DFT results

| Crystal | Symmetry | System | Method | Remark | Result |
|---|---|---|---|---|---|
| LiCuPdF6 | Pc | - | r²SCAN+U | - | shortest Cu–F bond length 1.90 angstrom; shortest Li–F bond length 1.93 angstrom; shortest Pd–F bond length 1.93 angstrom |
| rhombohedral ordered AlP0.2Sb0.8 | R3m, no. 160 | - | r2SCAN | - | lowest Γ-point phonon frequency excluding acoustic modes (imaginary reported as negative) 41.40 cm-1 |
| SrAu2O4 | I41/a | O vacancy | DD-RSH-CAM | - | (0/−) charge transition level above the VBM 2.87 eV; (0/−) charge transition level below the CBM 1.34 eV; (−/2−) charge transition level above the VBM 3.67 eV; (−/2−) charge transition level below the CBM 0.54 eV |
| orthorhombic Ag3Zn2Ga | Cmcm, no. 63 | - | r2SCAN | - | theoretical energy band gap 0.0 eV |
| tetragonal ErV2Ga4 | I4/mmm, no. 139 | - | r2SCAN | - | C11 207 GPa; C12 89.2 GPa; C13 40.7 GPa; C33 193 GPa; C44 65.1 GPa; C66 106 GPa |
| monoclinic SrIn3Bi2 | C2/m, no. 12 | - | r²SCAN+rVV10 | - | atomic volume 32 Å³ per atom |
| rhombohedral Tl4La3InS8 | R-3m, no. 166 | - | r²SCAN+rVV10 | - | E_f -1.4 eV per atom |
| monoclinic Hf2AlGe | P21/m, no. 11 | - | r2SCAN | - | unscreened plasma energy of the conduction electrons 3.89 eV; unscreened plasma energy (minimum over polarisation directions) 2.95 eV; ħω of the lowest plasmon 17.64 eV; solar absorptance of an opaque sample 49 %; luminous transmittance of a 10 nm thick film 25 %; hyperbolic bandwidth 0.00 eV |
| monoclinic HfZrTiPd4As4 | Pm, no. 6 | temp. 300 K | r2SCAN | metallic, and in good metals electrons carry most of the heat; the lattice part leaves out scattering by electrons, so may be too high | phonon thermal conductivity in the a direction inside one 100 nm grain 1.5 W/m·K; b-axis κ_ph within one 100 nm crystallite 2.0 W/m·K; lattice thermal conductivity along the c axis within a single 100 nm grain 1.8 W/m·K |
| orthorhombic La3Pd3Al8 | Immm, no. 71 | - | r2SCAN | - | density of states at the Fermi level 0.39 per eV per atom |
| monazite-type anhydrous calcium sulfate | P21/c, no. 14 | n-type conduction | HSE06+SOC | - | max. power factor/τ (Seebeck magnitude ≥ 100 μV/K, T = 300 K) 2.9 ×10¹⁰ W/(m K² s); max. power factor/τ (Seebeck magnitude ≥ 100 μV/K, T = 600 K) 9.8 ×10¹⁰ W/(m K² s) |
| cubic Zr4Ru7Si6 | Im-3m, no. 229 | - | r2SCAN | - | wavelength at the reflectance minimum 430 nm; R at the reflectance dip 50 % |